Pd₅CuBi (P4/mmm)
functional: DFT (r2SCAN)
cell volume V (7 atoms): 118.4 Å³